According to r2SCAN meta-GGA, orthorhombic Ac2InSbO7 in No. 74 has an electron effective mass of 0.33 m_e.
According to HSE06 hybrid DFT, triclinic C14H18Br2At2N2 in No. 2 ([100] axis strained uniaxially by +1.5%) (remark: doubtful) has an electron effective mass of 2.64 m_e.